Calculated properties

Compound	Symmetry	Theory	Result
BaGdAuSi₃	Fddd	PBE+U	cell volume 2224 Å³; number of formula units Z 16
In₃N₂P	P3m1	r2SCAN	cell volume (12 atoms) 222.7 Å³
NbSb2O3	P4/mmm	PBEsol	cell volume 90.51 Å³; number of formula units Z 1
SrMgLa2	Pmm2	r2SCAN+SOC	cell volume (4 atoms) 148.5 Å³; volume per atom 37.13 Å³
RuSi2	Fm-3m	PET-OMat-S (machine-learned potential)	cell volume (Z = 4) 183.1 Å³; volume per atom 15.26 Å³
K₂Y₂Sb₂S₉	Pba2	r2SCAN	cell volume (Z = 2) 739.8 Å³
Ca₃Zn₂Ge₄	C2/m	r2SCAN	cell volume (18 atoms) 380.9 Å³
SnSe₂	Fdd2	PET-MAD-S 1.6 (machine-learned potential)	cell volume (Z = 8) 757.7 Å³; volume per atom 31.57 Å³
GeSiO₄	P321	MACE-MPA-0 (machine-learned potential)	cell volume 208.3 Å³; number of formula units Z 2
CSi₃	C2	PBE	cell volume 241.4 Å³; number of atoms in the cell 16; volume per atom 15.09 Å³
BaCa₃Pd₆Cu₂	R3m	MACE-MPA-0 (machine-learned potential)	cell volume (hexagonal axes) 707.2 Å³; number of atoms in the cell 36
TiMn₂Ga₄	I4/mmm	r2SCAN	cell volume (14 atoms) 205.8 Å³
LaPt6B2	P6/mmm	r2SCAN	cell volume (9 atoms) 151.9 Å³
Cd4SSeTe2	C2/m	PBEsol	cell volume (16 atoms) 380.6 Å³
AlBNP	Pmm2	OFR2	cell volume 44.87 Å³; number of formula units Z 1
Zn₂AuGaO₄	I4̄2m	r2SCAN	cell volume 203.4 Å³; number of formula units Z 2; volume per atom 12.71 Å³
CuMg₃O₄	Cmmm	r2SCAN+U	cell volume (16 atoms) 149.8 Å³
YNbO₄	Imm2	r2SCAN	cell volume 263.1 Å³; number of atoms in the cell 12
orthorhombic Ba2SiO4	Pnma	r2SCAN+rVV10	cell volume 440.4 Å³; number of formula units Z 4
AuFeOS	Cmme	PBE	cell volume 248.7 Å³; number of formula units Z 4
CsAlSeS	Ama2	LDA	cell volume 525.5 Å³; number of formula units Z 4
NdAlO₃	R3̄c	PBE	cell volume (hexagonal axes) 326.7 Å³; number of atoms in the cell 30; volume per atom 10.89 Å³
In₅N₂Sb₃	Imm2	LDA	cell volume 499.2 Å³; number of atoms in the cell 20
Ni₄GeSi	R3̄m	MACE-MPA-0 (machine-learned potential)	cell volume (hexagonal axes, 18 atoms) 236.6 Å³
K2Zn3SiAs4	C222	r2SCAN	cell volume (Z = 2) 466.6 Å³; volume per atom 23.33 Å³
TaRuNiCu	Pmmm	mBEEF	cell volume (Z = 1) 51.74 Å³
Cs2H2S	C2/c	WC	cell volume (20 atoms) 514.6 Å³
ZrRh₂Zn	Fm3̄m	PBEsol	cell volume (Z = 4) 240.9 Å³
Li₂FeNiH₆	Fm3̄m	r2SCAN	cell volume (40 atoms) 276.0 Å³
GaWCN	P3m1	PET-OMat-S (machine-learned potential)	cell volume (Z = 1) 49.82 Å³
SrCO₃	R3m	HSE06	cell volume (hexagonal axes) 196.6 Å³; number of formula units Z 3
rock-salt TaC	Fm3̄m	r2SCAN	cell volume 88.83 Å³; number of atoms in the cell 8